Computed values

According to BEEF-vdW, GeAlSbSe in P3m1, #156 has an elastic constant C33 of 12.98 GPa, an elastic constant C44 of 2.78 GPa and a ν_H of 0.246.
At the PBEsol level, Zr8Nb in I4/mmm shows an elastic constant C33 of 134.8 GPa, an elastic constant C44 of 32.64 GPa, a ν_H of 0.378, a longitudinal acoustic velocity (polycrystalline average) of 4.334 km/s, an isotropic aggregate V_S of 1.921 km/s and a Debye temperature Θ_D from the average sound velocity of 232.5 K.
At the BEEF-vdW level, NH4Cl in P-43m shows an elastic constant C33 of 39.2 GPa, an elastic constant C44 of 7.4 GPa and an elastic constant C66 of 7.4 GPa.
According to r²SCANh, caesium dihydrogen phosphate in P2₁/m, #11 has an elastic constant C33 of 37.2 GPa, an elastic constant C44 of 10.7 GPa and an elastic constant C66 of 8.8 GPa.